Simulation summary

HSE06 hybrid DFT gives Na3Pu3VS8 (R-3m) a calculated band gap of 0.0 eV.
ab initio molecular dynamics (r2SCAN, at a learned potential's melting point) predicts that LiCaGe2 (Pnma) (remark: with its light atoms made heavier) has a mean self-diffusion coefficient D of the liquid at the calculated melting temperature from ab initio molecular dynamics of 1.4 10⁻⁵ cm²/s.
r2SCAN with HSE06 band edges predicts that Sn vacancy in SrSnO3 (Cmcm) (in the growth that favours it most) has a formation energy at the VBM for charge state +2 of 4.00 eV, a formation energy at the VBM for charge state +1 of 5.22 eV, a formation energy at the VBM for charge state 0 of 6.58 eV, a formation energy at the VBM for charge state -1 of 8.48 eV, a formation energy at the VBM for charge state -3 of 12.54 eV and a formation energy at the VBM for charge state -4 of 15.45 eV.
r2SCAN meta-GGA gives CuIrF6 (P-1) (at 600 K) an a-axis κ_ph within one 100 nm crystallite of 2.5 W/m·K, a lattice contribution to the thermal conductivity along b within one grain of size 100 nm of 1.5 W/m·K and a κ_L along c in a single 100 nm grain of 3.1 W/m·K.
r2SCAN meta-GGA gives In3Ge (I4/mmm) a crystal density of 7.036 g/cm3, a ⟨d_NN⟩ of 3.174 Å, an a of 5.171 Å, a c of 7.364 Å, an average distance between In and its 14 nearest neighbours of 3.384 Å and an average distance between Ge and its 14 nearest neighbours of 3.384 Å.
r2SCAN meta-GGA gives ScAlCO (P63mc) a ΔH_f of -1.9 eV per atom.
r2SCAN meta-GGA predicts that Ti4Ni15Cu (P4/mmm) has a magnetic moment of 0.1 μB/atom.
r2SCAN+rVV10 gives RuTa3S8 (Imm2) an EFG V_zz (Ru) of -2.68 ×10²¹ V/m², a quadrupole asymmetry parameter for ruthenium of 0.56, a size of the Ru NMR quadrupolar coupling C_Q of 29.8 MHz and a highest nuclear quadrupole resonance frequency of ruthenium of 8.48 MHz.